Simulation summary

According to r2SCAN, a Sc4As3Te(201) slab [Cmmm] has a surface energy of 0.61 J/m2. According to r2SCAN, the (0001) surface of Gd5Ge3C [P63/mcm] has a surface energy of 0.95 J/m2. According to r2SCAN, a Lu3Al(21-31) slab [P63/mmc] has a surface energy of 1.34 J/m2. At the r2SCAN level, an ErPt2Si2(102) slab [I4/mmm] shows a surface energy of 1.33 J/m2. According to r2SCAN, an α-cadmium diphosphide(011) slab (remark: may be polar) has a surface energy of 0.67 J/m2. According to r2SCAN, a SrNi2Sb2(103) slab [I4/mmm] (no spin) has a surface energy of 0.55 J/m2. According to r2SCAN, a Pd2Pt2SeS3(114) slab [P-4m2] (Pd2Pt2SeS3-terminated, with Pd2Pt2SeS3 beneath) has a surface energy of 0.92 J/m2. According to r2SCAN, a Ta3Fe8Ga(0001) slab [P3m1] has a surface energy of 2.15 J/m2. At the SevenNet-l3i5 (machine-learned potential) level, a ZrCoPt2(100) slab [I4/mmm] (5.8 Å film) shows a surface energy of 2.00 J/m2. According to r2SCAN+rVV10, a Mo2Tc(10-12) slab [P-3m1] has a surface energy of 3.22 J/m2. According to r2SCAN, the (001) facet of manganese tetraboride (MnB4) [Immm] (terminated by 2 B, with Mn beneath) has a surface energy of 4.20 J/m2. At the SevenNet-l3i5 (machine-learned potential) level, a MgCo2B2(100) slab [I4/mmm] (3.4 Å film) shows a surface energy of 1.94 J/m2. According to r2SCAN, a SrMn2C2(100) slab [I4/mmm] (5.3 Å film) (remark: doubtful) has a surface energy of 1.79 J/m2. At the PET-OMAD-S (machine-learned potential) level, an AgCu3Al2(11-20) slab [P3m1] (5.5 Å film) shows a surface energy of 1.32 J/m2. At the r2SCAN level, a TaTc(210) slab [Pm-3m] shows a surface energy of 3.50 J/m2. At the r2SCAN level, the (011) surface of Ca2BiO4 [Pbam] shows a surface energy of 0.67 J/m2.